crystal & symmetry & system & method & result \\
\hline
In2GaAl2Sb5 & R3m & at 2 GPa & PET-OMat-S (machine-learned potential) & cell volume per atom 31.3 Å³/atom \\
monoclinic LaHgO2Br & P21/m, monoclinic & - & hybrid DFT (HSE06) & computed minimum direct energy gap 3.87 eV; computed E_gap with SO coupling 3.76 eV; computed min. direct gap (incl. SOC) 3.76 eV \\